We ran r2SCAN+U, with HSE06's ε∞ on Ba2CoSi2O7 (P-421m) and found that its largest squared coupling factor of the longitudinal thickness mode is 0.0 %, its largest g33 over all crystal orientations is 3.9 mV m/N, its largest ratio of the squared effective piezoelectric coefficient e31,f to the absolute permittivity is 0.1 GPa and its maximum thickness-shear electromechanical coupling coefficient k² is 0.1 %.